DFT results

crystal & space group & functional & result \\
\hline
MnNiAs & Pmm2, No. 25 & DFT (PBEsol) & unit-cell volume 75.77 Å³; number of atoms in the cell 6 \\
PtCuAuZn & Pmmm, No. 47 & r2SCAN meta-GGA & unit-cell volume (4 atoms) 57.32 Å³; volume per atom 14.33 Å³ \\